At the r²SCAN level, CuAl2-type FeZr2 shows an intensity reflection coefficient at 450 nm of 55 %, an intensity reflection coefficient at 550 nm of 58 %, an intensity reflection coefficient at 633 nm of 60 % and an intensity reflection coefficient at 650 nm of 61 %.
At the r²SCAN level, In2AuLa3 in P4/mmm shows an intensity reflection coefficient at 450 nm of 56 %, an intensity reflection coefficient at 550 nm of 61 %, an intensity reflection coefficient at 633 nm of 62 % and an intensity reflection coefficient at 650 nm of 61 %.